First-principles data

At the r2SCAN level, Sc5Pt3 (P63/mcm, no. 193) shows a mean Bader basin volume (Sc) of 12.2 Å³ and a mean Bader basin volume (Pt) of 30.9 Å³.
At the r2SCAN level, LaScO3 (lanthanum scandate) (I4/mcm, no. 140) shows a distance to the next valence band of 0.01 eV.
At the r2SCAN + SOC level, Li2BaSi (Pmmn, no. 59) (remark: The undoped crystal's own electrons and holes change the coefficient by 10 μV/K or more up to 10²⁰ per cm³ at 300 K, up to 10²⁰ at 600 K and up to 10²⁰ at 900 K, and the second set's often at heavier doping and lower temperature too. Those values hang on the overlap, and on giving electrons and holes the same relaxation time. r2SCAN can close a real gap. HSE06 gives these bands no gap) shows a undoped carriers of each sign (300 K) of 1.1e+20 per cm³, a undoped carriers of each sign (600 K) of 1.5e+20 per cm³ and a undoped carriers of each sign (900 K) of 1.9e+20 per cm³.
At the PET-MAD-S 1.6 (machine-learned potential) level, In5Ga3P4As4 (R3m, no. 160) shows a formation energy of -0.38 eV/atom.
According to r2SCAN+rVV10, IrF6 (Pnma) has a distance to the next valence band of its spin of 0.00 eV.
According to HISS, NaO3 (sodium ozonide) (P21, no. 4) (remark: doubtful: it relaxed to a cell whose proportions differ from the given one's by over 8%) has a lowest optical phonon at the zone centre (negative if imaginary) of -282.0 cm⁻¹.
According to r2SCAN, Y2CoInC (P4/mmm) has a states at the Fermi level of 0.51 per eV per atom.
According to r2SCAN, Ba2Pt3Sn5 (Ibam, no. 72) has a plasma frequency of 3.56 eV, a rms Fermi velocity of 5.76 ×10⁵ m/s, a resistivity times mean free path of 23.6 ×10⁻¹⁶ Ω m², a lowest plasma frequency of 3.10 eV, a highest plasma frequency of 3.85 eV and a resistivity times mean free path along best axis of 20.8 ×10⁻¹⁶ Ω m².